Calculated properties

At the r²SCAN level, AgTaF6 (silver hexafluorotantalate) [#148] shows a bulk modulus of 11 GPa.

According to SG4, Li2ZnBr2Cl2 [#35] has a bulk modulus of 14 GPa.

According to r²SCAN, MgNi4Zn [F-43m] has a bulk modulus of 156 GPa.

At the r²SCAN level, MgGa2SiAs4 [I-42m] shows a bulk modulus of 69 GPa.